Calculated properties

formula, symmetry, method, result
Hf2LiNi3Al2, P3m1, GGA-PBEsol, cell volume (8 atoms) 114.8 Å³
MnInAl2, I4/mmm, GGA-PBEsol, unit cell volume (Z = 2) 124.9 Å³; volume per atom 15.62 Å³
CsLaZnTe3, Cmcm, GGA-PBE, volume of the unit cell (Z = 4) 972.8 Å³
Nb1 Si2 Ta3, Fmm2, PET-OMat-S (machine-learned potential), unit cell volume (24 atoms) 391.0 Å³
Au3 Ge1 In2, Cmc21, r²SCAN, cell volume V 504.5 Å³; number of atoms in the cell 24
Au4In7Sn, P-43m, AM05, cell volume (12 atoms) 280.7 Å³
fcc Au, -, vdW-DF-cx, conventional cell volume (4 atoms) 68.64 Å³
Pt4 Sb4 Zr3, P-43m, r²SCAN, unit cell volume (11 atoms) 256.2 Å³
Ag1 Pt1 Sc2, P4/mmm, HSE06, unit cell volume 76.08 Å³; number of atoms in the cell 4; volume per atom 19.02 Å³
Al3 Pt2 Rh1, P4/mmm, vdW-DF3-opt1, cell volume V (6 atoms) 84.96 Å³
CsW3O9, P6/mmm, r²SCAN, conventional cell volume (13 atoms) 181.3 Å³
Al1 Co4 U1, F-43m, rVV10, volume of the conventional unit cell (24 atoms) 322.3 Å³
Mo3 Ti1, Cmmm, PET-OMAD-S (machine-learned potential), unit cell volume (8 atoms) 122.8 Å³
Au1 Bi1 Te2, R-3m, OFR2, unit cell volume (hexagonal axes) 458.1 Å³; number of formula units Z 3; volume per atom 38.17 Å³
TiSnPtS6, P3m1, rev-vdW-DF2, cell volume V 183.8 Å³; number of formula units Z 1
Sr2TiIrO6, I4/m, MACE-MPA-0 (machine-learned potential), unit cell volume (Z = 2) 250.5 Å³
wurtz-kesterite Cu2ZnGeO4, -, HSE06+D3, unit cell volume (Z = 2) 186.6 Å³; volume per atom 11.66 Å³
Cd4 S3 Te2 Zn1, Cm, MACE-MPA-0 (machine-learned potential), cell volume 574.2 Å³; number of formula units Z 2
In2BN2Sb, P3m1, r²SCAN+rVV10, conventional cell volume 205.6 Å³; number of atoms in the cell 12; volume per atom 17.14 Å³
Li1 Ni1 O2, I41/a, r²SCAN+U, unit cell volume 267.8 Å³; number of formula units Z 8; volume per atom 8.370 Å³
Cd1 Cu1 Mg1 Rh1 Sb2, Cc, r²SCAN+rVV10, cell volume 482.2 Å³; number of formula units Z 4; volume per atom 20.09 Å³
Al17 Na15 Se32, P1, r²SCAN, conventional cell volume 1651 Å³; number of formula units Z 1
Cd2 Pb3 S4 Se1, R3m, GGA-PBEsol, cell volume V (hexagonal axes) 710.5 Å³; number of formula units Z 3; volume per atom 23.68 Å³
Ba6Sr3Mg, P21/m, r²SCAN, cell volume V 1148 Å³; number of atoms in the cell 20; volume per atom 57.39 Å³
AuSn5P4, I4/mmm, r²SCAN, unit-cell volume 435.4 Å³; number of formula units Z 2; volume per atom 21.77 Å³
B2 Ba1 O6 Pb1, R-3, N12, conventional cell volume (hexagonal axes) 406.6 Å³; number of formula units Z 3
N5 Pr1 Th4, I4/m, r²SCAN, unit cell volume (20 atoms) 346.8 Å³; volume per atom 17.34 Å³
C2 K1 La1 O6, Cm, MACE-MPA-0+D3(BJ) (machine-learned potential), volume of the unit cell 277.3 Å³; number of formula units Z 2
Ca3 Cd8 Pt4, Fm-3m, r²SCAN, cell volume (120 atoms) 2483 Å³
Ge1 Nb1 V2, Ama2, GGA-PBEsol, unit cell volume (16 atoms) 228.6 Å³
cubic perovskite PbSnO3, Pm-3m, r²SCAN, cell volume (Z = 1) 67.70 Å³; volume per atom 13.54 Å³
Sc2ZnB6, Cmmm, r²SCAN, volume of the unit cell 347.8 Å³; number of atoms in the cell 36